We ran DFT-r2SCAN on ZrNiAl-type YbPdSn (remark: metallic, and in good metals electrons carry most of the heat) and found that its bulk modulus divided by modulus of rigidity is 2.78, its longitudinal sound velocity is 3.53 km s⁻¹, its shear-wave speed c_s is 1.74 km s⁻¹, its Debye velocity is 1.95 km s⁻¹, its θ_D is 209 K and its minimum lattice thermal conductivity is 0.50 W/mK.